HSE predicts that Cu interstitial migration in Ga$_{2}$O$_{3}$ (β-phase, q = +1) (remark: this method missed its lab check) has an E$_{m}$ along [0 1 0] of 0.16 eV.
r²SCAN predicts that Y migration by the vacancy mechanism in Al2O3 in C2/m (θ-phase, on Al's site, paired with a vacancy of Al, charge -3) has an E$_{m}$ along [0 1 0] of 3.07 eV, an upper bound on the migration barrier in the (1 0 0) plane of 3.27 eV and an upper limit on E$_{mig}$ for 3D diffusion of 3.63 eV.